DFT results

When SrY2O4 (Pnma) is calculated with DFT (r2SCAN), the −ΔE_rxn with H2O(s) is 0.71 eV per molecule and the first-step mass uptake from ice is 5.5 %.